Calculated properties

formula	symmetry	theory	result
Fe4Ni2Pt	Cmmm	r²SCAN	unit cell volume 339.9 Å³; number of formula units Z 4
MgCd3S2Se2	R3m	PBEsol	unit cell volume (hexagonal axes) 622.2 Å³; number of formula units Z 3
Ru2CoAl3	P4/mmm	MS0	unit cell volume 75.90 Å³; number of atoms in the cell 6; volume per atom 12.65 Å³
Ho2NiGa12	P4/nbm	PBE	unit cell volume 553.5 Å³; number of formula units Z 2